According to r²SCAN+rVV10, a P2/c GdTaO4(001)/P4bm Ba2TiSi2O8(100) stack has a work of separation of 0.89 J/m², a shortest distance across of 2.15 Å and an interface dipole of 1.20 eV. At the r²SCAN+rVV10 level, an Im-3m Mo(110)/P6_3/mmc WS2(0001) stack (remark: this method failed a lab check: work of separation) shows a work of separation of 1.42 J/m². At the r²SCAN+rVV10 level, a P2_13 FeSi(110)/I-43m Li3NbO4(110) stack shows a work of separation of 1.30 J/m², a shortest distance across of 1.74 Å and an interface dipole of 2.08 eV. According to r²SCAN+rVV10, a R-3m Sb(01-15)/I4/mcm Mo5Si3(110) stack has a work of separation of 2.22 J/m², a shortest distance across of 2.62 Å and a contact potential of -0.283 eV. According to r²SCAN+rVV10, a P4mm BaTiO3(110)/Fm-3m KI(110) stack has a work of separation of 0.582 J/m², a shortest distance across of 2.60 Å and an interface dipole of 0.159 eV. According to r²SCAN+rVV10, a P-3m1 Ag2F(10-10)/I4_1/amd HfSiO4(110) stack, lattice match 2 (remark: this method failed a lab check: work of separation) has a work of separation of 1.26 J/m². According to r²SCAN+rVV10, P21/m TiS3(001) on Imma NiFe2O4(100) [spinel (110)] has a work of separation of 0.44 J/m², a shortest distance across of 2.56 Å and an interface dipole of -0.50 eV. At the r²SCAN+rVV10 level, P4/nmm HfSiS(001) on P4/mmm FePt(001) shows a work of separation of 2.05 J/m², a shortest distance across of 2.25 Å and a contact potential of 0.170 eV. At the r²SCAN+rVV10 level, Pmn21 Cu2MgSiS4(010) on F-43m BeSe(111)A shows a work of separation of 0.604 J/m², a shortest distance across of 2.18 Å and an interface dipole of -0.134 eV. According to r²SCAN+rVV10, Mg-terminated cubic perovskite-structured KMgF3(001) with an Au(001) overlayer (remark: this method failed a lab check: a work of adhesion's change between two substrates) has a work of separation of 0.51 J/m², a work of adhesion (at most twice the metal's surface energy) of 0.51 J/m² and a contact angle of 129 degrees. According to r²SCAN+rVV10, a Pnma SrZrO3(010)/P6_3/mmc CuAlO2(10-10) stack has a work of separation of 1.16 J/m², a shortest distance across of 1.90 Å and an interface dipole of -0.945 eV. According to r²SCAN+rVV10, wurtzite-structured BeO(10−10) with a RuAl(110) overlayer (remark: this method failed a lab check: a work of adhesion's change between two substrates) has a work of separation of 0.93 J/m², a work of adhesion (at most twice the metal's surface energy) of 0.93 J/m² and a contact angle of 131 degrees. At the r²SCAN+rVV10 level, a Pnma BaCu2Se2(001)/I-42d CuAlS2(110) stack shows a work of separation of 0.817 J/m², a shortest distance across of 2.19 Å and an interface dipole of -0.656 eV. At the r²SCAN+rVV10 level, a Pm-3m LaPd3(100)/Pbam PbZrO3(001) stack (remark: this method failed a lab check: work of separation) shows a work of separation of 2.24 J/m². According to r²SCAN+rVV10, a R-3m KLaO2(10-11)/P4_2/mnm SnO2(100) stack, lattice match 2 has a work of separation of 0.421 J/m², a shortest distance across of 2.60 Å and an interface dipole of -2.32 eV. According to r²SCAN+rVV10, Fm-3m PbS(100) on F-43m InSb(100) has a work of separation of 0.502 J/m² and a shortest distance across of 2.66 Å. According to r²SCAN+rVV10, bilayer HfGeTe4 (remark: this method failed a lab check: work of separation) has a work of separation of 0.356 J/m². According to r²SCAN+rVV10, a C2/c BiO2(100)/P-31m BaSb2O6(10-11) stack, lattice match 2 has a work of separation of 0.377 J/m², a shortest distance across of 2.58 Å and an interface dipole of -0.257 eV. According to r²SCAN+rVV10, I4/mmm TaNi2(001) on Fm-3m MgO(100) (remark: this method failed a lab check: work of separation) has a work of separation of 0.91 J/m². At the r²SCAN+rVV10 level, C2/m Zn2V2O7(021) on Pnma GeSe(001) shows a work of separation of 0.23 J/m², a shortest distance across of 2.08 Å and an interface dipole of 0.79 eV. At the r²SCAN+rVV10 level, a R-3m Sb2Te3(0001)/I4/mmm Ca4P2O(001) stack shows a work of separation of 0.499 J/m², a shortest distance across of 3.18 Å and an interface dipole of 1.16 eV. At the r²SCAN+rVV10 level, Sb(0001) on HfO2(−111) (baddeleyite structure) (remark: this method failed a lab check: a work of adhesion's change between two substrates) shows a work of separation of 0.44 J/m², a work of adhesion (at most twice the metal's surface energy) of 0.44 J/m² and a contact angle of 63 degrees. At the r²SCAN+rVV10 level, a Fm-3m TaC(100)/P6_3/mmc WSe2(0001) stack (remark: this method failed a lab check: work of separation) shows a work of separation of 0.61 J/m². At the r²SCAN+rVV10 level, a F-43m GaAs(110)/P-4m2 InGaP2(112) [zincblende (110)] stack, lattice match 2 shows a work of separation of 1.79 J/m², a shortest distance across of 2.36 Å and an interface dipole of 0.01 eV.